First-principles data

Q: What does DFT (r2SCAN) give for C1 La2 Pb2 Ru2 in C2/m, No. 12 (P = 2 GPa)?
A: The distance from carbon to the furthest atom in its first coordination sphere is 1.854 Å and the change in cell volume is -2.384 %.

Q: What does HSE06+D3 give for C$_{18}$H$_{12}$P$_{4}$ in P-1, No. 2?
A: The distance from carbon to the furthest atom in its first coordination sphere is 1.445 Å.